Computed values

## Zr-terminated SrZrO3 (010)–CuAu (101) interface
r2SCAN+rVV10 with HSE06 band edges results
n-type barrier height: 2.40 eV

## interface between HfNi2Si2 and AlN (10-10)
r2SCAN with HSE06 band edges results
remark: this method failed its lab check
n-type barrier height: 2.11 eV
p-type barrier height: 3.50 eV

## ZrPtGe (001) on a CdO (100) substrate
r2SCAN+rVV10 with HSE06 band edges results
remark: this method failed a lab check: a barrier's change between two metals on one substrate
n-type barrier height: -1.27 eV
p-type barrier height: 2.15 eV

## Fm-3m Pd(100) on Pnma AlO2H(100)
r2SCAN+rVV10 with HSE06 band edges results
remark: this method failed a lab check: a barrier's change between two metals on one substrate
n-type barrier height: 3.86 eV
p-type barrier height: 3.99 eV

## interface between Nb3Sn and InAs (100)
r2SCAN with HSE06 band edges results
remark: this method failed its lab check
n-type barrier height: -0.33 eV
p-type barrier height: 0.58 eV

## PdHg (110) on a Lu2O3 (110) substrate
r2SCAN+rVV10 with HSE06 band edges results
remark: this method failed a lab check: a barrier's change between two metals on one substrate
n-type barrier height: 2.91 eV
p-type barrier height: 2.80 eV

## monolayer SnS2 on NbS2
r2SCAN+rVV10 with HSE06 band edges results
remark: this method failed a lab check: a barrier's change between two contacts, against spectra
n-type barrier height: 1.22 eV
p-type barrier height: 1.25 eV

## β-gallia-structured Ga2O3 (010)–Ag (111) interface
r2SCAN+rVV10 with HSE06 band edges results
n-type barrier height: 1.49 eV

## NiSb (10-11) on an InP (100) substrate
r2SCAN+rVV10 with HSE06 band edges results
remark: this method failed a lab check: a barrier's change between two metals on one substrate
n-type barrier height: 0.654 eV
p-type barrier height: 0.728 eV

## interface between YPb3 and 3C-SiC (100)
r2SCAN with HSE06 band edges results
remark: this method failed its lab check
n-type barrier height: 0.37 eV
p-type barrier height: 1.85 eV

## Y(0001) on GaPO4(01−12) (berlinite structure)
r2SCAN+rVV10 with HSE06 band edges results
n-type barrier height: 1.17 eV

## FeNi (100) on a ScNiBi (110) substrate
r2SCAN+rVV10 with HSE06 band edges results
remark: this method failed a lab check: a barrier's change between two metals on one substrate
n-type barrier height: 0.22 eV
p-type barrier height: -0.02 eV

## I41md NbAs(001) on P213 RuSi(100)
r2SCAN+rVV10 with HSE06 band edges results
remark: this method failed a lab check: a barrier's change between two metals on one substrate
n-type barrier height: 0.43 eV

## interface between TaNi3 and ZnSe (110)
r2SCAN with HSE06 band edges results
remark: this method failed its lab check
n-type barrier height: 0.81 eV
p-type barrier height: 1.48 eV

## hexagonal C (0001) on a NaBiO3 (0001) substrate
r2SCAN+rVV10 with HSE06 band edges results
remark: this method failed a lab check: a barrier's change between two metals on one substrate
n-type barrier height: -0.0175 eV
p-type barrier height: 2.65 eV

## Lu (0001) on a La2SiO5 (10-1) substrate
r2SCAN+rVV10 with HSE06 band edges results
remark: this method failed a lab check: a barrier's change between two metals on one substrate
n-type barrier height: 1.35 eV
p-type barrier height: 4.89 eV